First-principles data

Ga2S3 (I41md) by r2SCAN and r2SCAN+rVV10 (remark: signs depend on the cell's orientation) -> Pockels coefficient (r33) -1.62 pm/V, Pockels coefficient (r51) -0.27 pm/V, Pockels coefficient (r13) 0.21 pm/V
FeGe4P4 (P1, triclinic) by r2SCAN (remark: signs depend on the cell's orientation) -> Pockels coefficient (r63) 0.31 pm/V, Pockels coefficient (r52) 0.30 pm/V, Pockels coefficient (r13) 0.29 pm/V, Pockels coefficient (r42) 0.29 pm/V, Pockels coefficient (r41) 0.24 pm/V, Pockels coefficient (r53) 0.10 pm/V
TaMg2N3 (Cmc21, orthorhombic) by r2SCAN (remark: signs depend on the cell's orientation) -> Pockels coefficient (r33) -1.15 pm/V, Pockels coefficient (r42) 0.95 pm/V, Pockels coefficient (r23) 0.79 pm/V, Pockels coefficient (r51) 0.34 pm/V, Pockels coefficient (r13) 0.26 pm/V
AlGaZnTe2Se2 (P1, triclinic) by r2SCAN and r2SCAN+rVV10 (remark: signs depend on the cell's orientation) -> Pockels coefficient (r31) 0.38 pm/V, Pockels coefficient (r33) -0.19 pm/V, Pockels coefficient (r12) 0.16 pm/V, Pockels coefficient (r62) -0.12 pm/V, Pockels coefficient (r61) 0.10 pm/V, Pockels coefficient (r21) -0.08 pm/V